First-principles data

| Formula | Space group | Theory | Remark | Result |
|---|---|---|---|---|
| ScCo₂RuB₂ | Cmmm | r2SCAN meta-GGA | - | unit-cell volume (12 atoms) 131.5 Å³ |
| SnSi3O8 | Immm | rigid-ion Morse (force field) | - | unit-cell volume (48 atoms) 443.6 Å³ |
| La3Co2C3 | P1 | r2SCAN meta-GGA | - | unit-cell volume (Z = 2) 296.2 Å³ |
| CsLuI₂Cl₂ | Cmcm | r2SCAN+rVV10 | - | unit-cell volume 1067 Å³; number of formula units Z 4; volume per atom 44.44 Å³ |
| Ca₃Ni₇SiGe | R3m | r2SCAN meta-GGA | - | unit-cell volume (hexagonal axes) 533.6 Å³; number of formula units Z 3; volume per atom 14.82 Å³ |
| Sb₂STe₂ | Cm | r2SCAN+D3(BJ) | - | unit-cell volume (20 atoms) 615.2 Å³ |
| AgCuHgSnSe₄ | I4̄ | r2SCAN+rVV10 | - | unit-cell volume (16 atoms) 414.6 Å³ |
| HfVO4 | Cmmm | DFT (PBEsol) | - | unit-cell volume (12 atoms) 132.5 Å³ |
| SrCaPt₆In₄ | P6/mmm | HSE06 hybrid DFT | - | unit-cell volume (12 atoms) 248.2 Å³ |
| GaS₂ | P1̄ | HSE06 hybrid DFT | - | unit-cell volume 159.7 Å³; number of formula units Z 2 |
| Li₃BiO₃ | R3̄ | HSEsol | - | unit-cell volume (hexagonal axes, Z = 6) 547.7 Å³ |
| KNbS₂ | R3m | r2SCAN+rVV10 | - | unit-cell volume (hexagonal axes) 238.3 Å³; number of atoms in the cell 12; volume per atom 19.86 Å³ |
| Pt₆Zn₃Al₂Ga | Cmmm | HSE06 hybrid DFT | - | unit-cell volume 344.8 Å³; number of atoms in the cell 24 |
| Ca₁₅MnS₁₆ | Im3̄m | r2SCAN meta-GGA | - | unit-cell volume (Z = 2) 1456 Å³ |
| Pt₅Bi₈I₃ | C2/m | r2SCAN+rVV10 | - | unit-cell volume (32 atoms) 912.3 Å³ |
| AlSbSeTe₂ | R3m | DFT-LDA | - | unit-cell volume (hexagonal axes, Z = 3) 400.6 Å³ |
| ZrSn₂SiO₈ | Cm | rigid-ion Morse (force field) | - | unit-cell volume 661.5 Å³; number of atoms in the cell 24 |
| CaYPt₂ | Fm3̄m | r2SCAN+SOC | - | unit-cell volume (16 atoms) 332.2 Å³; volume per atom 20.76 Å³ |
| HCrO₂ | Pmn2₁ | r2SCAN meta-GGA | not the ground state | unit-cell volume 62.66 Å³; number of formula units Z 2; volume per atom 7.833 Å³ |
| Ag₈In₄Ga | Pmm2 | r2SCAN meta-GGA | - | unit-cell volume 255.7 Å³; number of formula units Z 1 |
| zinc-blende CdTe | - | DFT-LDA | - | unit-cell volume (Z = 4) 267.7 Å³ |
| Fr2NiCl4 | Cmcm | r2SCAN+U | - | unit-cell volume 929.9 Å³; number of formula units Z 4 |
| KAg₄In₈ | I4/mmm | r2SCAN meta-GGA | - | unit-cell volume 604.0 Å³; number of formula units Z 2 |
| La₂Rh | Pnnm | HSE06 hybrid DFT | - | unit-cell volume (Z = 2) 198.7 Å³; volume per atom 33.11 Å³ |
| Ag₂Cu₅ | R3̄m | PET-OMat-S (machine-learned potential) | - | unit-cell volume (hexagonal axes, Z = 3) 287.7 Å³ |
| ZrRuCoAl | F4̄3m | r2SCAN meta-GGA | - | unit-cell volume 232.6 Å³; number of atoms in the cell 16 |
| BaZrN₂ | P4/nmm | DFT (PBEsol) | - | unit-cell volume (Z = 2) 142.3 Å³ |
| Na₂ZrI₆ | R3̄ | HSE06+D3 | - | unit-cell volume (hexagonal axes) 948.8 Å³; number of formula units Z 3; volume per atom 35.14 Å³ |
| MgZn3O4 | I4/mmm | r2SCAN meta-GGA | - | unit-cell volume 153.9 Å³; number of formula units Z 2 |
| SbGa₃N₃As | P3m1 | SevenNet-l3i5 (machine-learned potential) | doubtful: it relaxed to a cell whose proportions differ from the given one's by over 8% | unit-cell volume (8 atoms) 142.7 Å³ |
| TiGeSiO₆ | P2 | r2SCAN meta-GGA | - | unit-cell volume 149.7 Å³; number of atoms in the cell 9 |
| MgSnTa2O8 | Amm2 | DFT (PBE) | - | unit-cell volume 339.0 Å³; number of formula units Z 2; volume per atom 14.12 Å³ |